First-principles data

PET-OMat, harmonic, on a structure that the potential relaxed and DFT didn't predicts that manganese aluminum silicide (MnAlSi$_2$) (#63) has a lowest zone-center optical phonon frequency (MLIP, imaginary shown as negative) of -67 cm-1, a MLIP highest zone-center phonon frequency without the non-analytical correction of 447 cm-1, a lowest phonon frequency at cell-doubling wavevectors from a machine-learning potential (negative if imaginary) of -65 cm-1, a most negative phonon frequency (MLIP, 0 if no imaginary modes) of -67 cm-1 and a phonon ω$_{max}$ (MLIP) of 447 cm-1.
r²SCAN predicts that LuIn8As9 (Cm) (close pair) has a calculated width of the largest electronic gap close to E$_F$ of 0.493 eV and a calculated energy gap between occupied and unoccupied states of 0.493 eV.
r2SCAN with HSE06 band edges predicts that the hydrogen interstitial (H$_{\mathrm{i}}$) in SrMg$_3$SiN$_4$ (#88) (in the growth environment that most promotes this defect) has a formation energy E$_f$ of the defect with charge +1 for a Fermi level at the top of the valence band of -0.90 eV, a formation energy E$_f$ of the defect with charge -1 for a Fermi level at the top of the valence band of 4.64 eV, a formation energy E$_f$ of the defect with charge -2 for a Fermi level at the top of the valence band of 8.44 eV and a formation energy E$_f$ of the defect with charge -3 for a Fermi level at the top of the valence band of 12.66 eV.
r2SCAN+rVV10 gives K$_7$Pt$_4$(CN)$_{16}$·6H$_2$O (#2) an average QTAIM atomic volume of K of 20.6 Å³, an average QTAIM atomic volume of Pt of 16.4 Å³, an average QTAIM atomic volume of C of 9.8 Å³, an average QTAIM atomic volume of O of 20.0 Å³, an average QTAIM atomic volume of N of 21.7 Å³ and an average QTAIM atomic volume of H of 2.2 Å³.
r²SCAN gives MgZr$_6$Bi$_2$ intermetallic (#189) a PDOS(E$_F$) of zirconium 4d orbitals per eV per atom of Zr of 0.82, a PDOS(E$_F$) of bismuth 6s orbitals per eV per atom of Bi of 0.003 and a PDOS(E$_F$) of bismuth 6p orbitals per eV per atom of Bi of 0.063.
GGA-PBEsol gives scandium gallium nitride (Sc$_3$GaN) (#194) (remark: doubtful) a resistivity ρ at 300 K of 78 μΩ·cm.
r2SCAN+U+rVV10 gives ClI$_2$Ti (#63) a hole effective mass along the c axis of 1.5 m₀, a m*$_h$,a of 31 m₀ and a hole eff. mass (b direction) of 34 m₀.
MS-PBEl gives Br$_4$Cl$_2$Cs$_2$Ir (#139) an average DOS within approximately ±0.2 eV of the Fermi level of 0.772 states/eV per atom, a spin polarization ratio near the Fermi energy of -88.15 % and a maximum local spin moment of 0.619 μ_B.
r2SCAN+U gives LaMoO3 (Pnma) (temperature: 300, grain: 50) (remark: without scattering by spins) a lattice thermal conductivity along the most conductive direction at 300 K (BTE, r2SCAN+U) of 5.41 W m⁻¹ K⁻¹, a directionally averaged isotopically pure lattice thermal conductivity κ$_{lat}$ at 300 K from the Boltzmann transport equation with r²SCAN+U of 5.29 W m⁻¹ K⁻¹, a BTE-calculated LTC along the a axis at 300 K using r2SCAN+U of 5.30 W m⁻¹ K⁻¹, a lattice thermal conductivity along the b axis at 300 K (BTE, r2SCAN+U) of 5.02 W m⁻¹ K⁻¹ and a κ$_{ph}$ ∥ c (300 K, BTE, r2SCAN with Hubbard U) of 5.41 W m⁻¹ K⁻¹.
r2SCAN shifted to the HSE06 gap predicts that Cu2CdSnSeS3 (Cm) has a long-wavelength limit of the optical refractive index n$_∞$ of 2.92, an electronic contribution to the dielectric constant of 8.51, a refractive index at a wavelength of 589 nm of 3.14, a long-wavelength birefringence of 0.196, a Δn at 589 nm of 0.211 and a photon energy at which the direct absorption coefficient reaches 1 μm⁻¹ of 0.99 eV.
DD-RSH-CAM gives the hydrogen interstitial (H$_{\mathrm{i}}$) in barium lutetium oxide (Ba$_3$Lu$_4$O$_9$) (#146) a transition level (+/-) above E$_v$ of 4.13 eV and a transition level (+/-) below E$_c$ of 2.29 eV.
r²SCAN predicts that the sulfur interstitial (S$_{\mathrm{i}}$) in uranium zirconium carbide (UZrC$_2$) (#166) (remark: with one C atom pushed out of its site) has an effective volume of one added sulfur atom of 20.2 Å³.